Computed values

crystal  method  net magnetic moment [μB/atom]
Ruddlesden-Popper Al2Gd2O7Sr  r2SCAN meta-GGA  0.0